DFT results

DFT (r2SCAN) predicts that Rb2CrF5 [P4/mmm] has a total spin moment of 0.00 μB per formula unit.
r2SCAN+U predicts that CrTaMo2O10 [P21/m] has a total spin moment of 0.00 μB per formula unit.
v2-sregTM gives YFeGe2 [R-3m] (remark: not the ground state) a total spin moment of 1.27 μB per formula unit.
PW91 predicts that CrMnV2O7 [C2] (remark: another spin order may be lower) has a total spin moment of 9.00 μB per formula unit.